tetragonal VPt5Ge in No. 123 was studied in DFT-r2SCAN, where its μ_0M_s equals 0.14 T and its spin polarization P at the Fermi energy equals 51 %.

Within DFT-r2SCAN, tetragonal Ti2AlSi2 in No. 127 is found to have a μ_0M_s of 0.15 T and a spin polarization P at the Fermi energy of 5 %.

Within r²SCAN+U, cubic CdNpF6 in No. 225 is found to have a μ_0M_s of 0.21 T.

Within r²SCAN+U, orthorhombic ZnNiVO4 in No. 74 is found to have a μ_0M_s of 0.48 T.

Within DFT-r2SCAN, tetragonal Ti3Mn2Ru in No. 123 is found to have a μ_0M_s of 0.24 T and a spin polarization P at the Fermi energy of -65 %.

Within DFT-r2SCAN, cubic CrIr3 in No. 221 is found to have a μ_0M_s of 0.28 T, a magnitude of the spin polarization at the Fermi level of 46 % and a min(E_non-FM) − EFM of 97 meV per magnetic atom.

Within DFT-r2SCAN, CuAl2-type Zr2Fe is found to have a μ_0M_s of 0.32 T and a spin polarization P at the Fermi energy of -29 %.

Within r²SCAN+U, rhombohedral RbLi2CeBr6 in No. 148 is found to have a μ_0M_s of 0.032 T.

Within DFT-r2SCAN, tetragonal Sr2RhN2 in No. 139 is found to have a μ_0M_s of 0.13 T and a spin polarization P at the Fermi energy of 91 %.

Within r²SCAN+rVV10, NiH4I2O10·6H2O in P21/c is found to have a μ_0M_s of 0.077 T.

orthorhombic ZrMnAl in No. 74 was studied in DFT-r2SCAN, where its μ_0M_s equals 0.53 T and its spin polarization P at the Fermi energy equals -25 %.

Within r²SCAN+rVV10, monoclinic Bi3MnSe6 in No. 11 is found to have a μ_0M_s of 0.17 T and a spin polarization P at the Fermi energy of 100 %.